| crystal | space group | functional | remark | bulk modulus [GPa] |
|---|---|---|---|---|
| WNb3C2N2 | P3m1, no. 156 | SevenNet-l3i5 (machine-learned potential) | - | 288 |
| RbAgC2 | P42/mmc | DFT (PBEsol) | - | 27 |
| β-CoSn3 | - | r2SCAN meta-GGA | - | 54 |
| Nb6VPd | I4/mmm, no. 139 | r2SCAN meta-GGA | - | 173 |
| CaTe2 | I4/mcm, no. 140 | r2SCAN+rVV10 | - | 41 |
| Co2P | Fm-3m, no. 225 | r2SCAN meta-GGA | - | 244 |
| Sr2CdAl7 | P-4m2 | r2SCAN meta-GGA | - | 57 |
| HfTa4Fe5 | P4/mmm, no. 123 | r2SCAN meta-GGA | - | 195 |
| LaRh2Si2 | P4/nmm, no. 129 | r2SCAN meta-GGA | - | 151 |
| Re2BeB3 | P3m1, no. 156 | r2SCAN meta-GGA | - | 290 |
| SrMgAu | P4/nmm, no. 129 | r2SCAN meta-GGA | - | 42 |
| GeMo7Si16O48 | P2, no. 3 | r2SCAN+U | - | 122 |
| RbCsMgBr2Cl2 | I4mm, no. 107 | DFT (PBEsol) | - | 19 |
| chalcopyrite ZnSnAs2 | - | PBE+D3 | - | 60 |
| Al7CrTa16O48 | Fmmm, no. 69 | r2SCAN meta-GGA | - | 257 |
| Sr2Rh5Si4 | Fmmm, no. 69 | r2SCAN meta-GGA | - | 124 |
| Au2AgIn | P4/mmm, no. 123 | DFT (PBEsol) | - | 114 |
| AlO | Imm2, no. 44 | CHGNet 0.3.0 (machine-learned potential) | doubtful: it relaxed to a cell whose proportions differ from the given one's by over 8% | 77 |
| Y4TiO4Se4 | C2/m | r2SCAN meta-GGA | - | 81 |
| SrLa2Ag3 | P4/mmm, no. 123 | r2SCAN meta-GGA | - | 44 |
| CsBiO3 | Pm-3m, no. 221 | r2SCAN meta-GGA | - | 94 |
| TiVC | I4_1md, no. 109 | SevenNet-l3i5 (machine-learned potential) | doubtful: it relaxed to a cell whose proportions differ from the given one's by over 8% | 181 |
| Cd2P2Se6 | R-3, no. 148 | r2SCAN+rVV10 | - | 28 |
| ordered CoPt4Zn0.5Cd0.5 | I4/mmm, no. 139 | DFT (PBEsol) | - | 239 |